First-principles data

| compound | space group | theory | formation energy [eV per atom] | experimental value |
|---|---|---|---|---|
| strontium hydride iodide | No. 129 | r2SCAN+rVV10 | -1.39 | - |
| PdHgS2 | No. 12 | r2SCAN+rVV10 | -0.33 | - |
| hexagonal Y3Ge5 | No. 190 | r²SCAN | -0.77 | - |
| calcium lanthanum sulfide | No. 122 | r²SCAN | -2.49 | - |
| baddeleyite-type scandium oxyfluoride | - | r²SCAN | -4.08 | - |
| Lu4C3 | No. 220 | r²SCAN | -0.50 | - |
| HfLa2N2Se2 | No. 187 | GGA-PBE | -1.28 | - |
| InY3Br3 | No. 221 | r2SCAN+rVV10 | -1.38 | - |
| NiPdGe | No. 31 | GGA-PBEsol | -0.39 | - |
| LiNa2As | No. 194 | r²SCAN | -0.65 | - |
| dicalcium ferrite | No. 5 | r2SCAN+U | -2.34 | Ca2Fe2O5 (Pnma): formation enthalpy = -511.3 kcal/mol, or -2.4636 eV/atom (298 K) |
| IrLu2O6 | No. 149 | r²SCAN | -2.41 | - |
| zirconium oxysulfide | No. 198 | r²SCAN | -2.80 | - |
| PbCdSe2 | No. 115 | DFT-LDA | -0.34 | - |
| ZnRhLu | No. 62 | r²SCAN | -0.77 | - |
| RhSbP | No. 14 | r²SCAN | -0.62 | - |
| Y2CaO3Te | No. 136 | r²SCAN | -3.23 | - |
| FrCs4AgBi2 | R-3m | r2SCAN+rVV10 | -0.48 | - |
| Al2LaCu3O6 | No. 12 | r²SCAN | -2.26 | - |
| SnCaSrO4 | No. 4 | r²SCAN | -2.65 | - |
| δ-hafnium nitride | - | GGA-PBE | -1.75 | formation enthalpy = -88.2 kcal/mol (B1, 298 K) |
| zircon-type yttrium arsenate | No. 141 | HSE | -2.50 | - |
| AuCsO | No. 63 | r²SCAN | -0.91 | - |
| wurtzite-stannite CdCu2SiS4 | - | r2SCAN+rVV10 | -0.64 | - |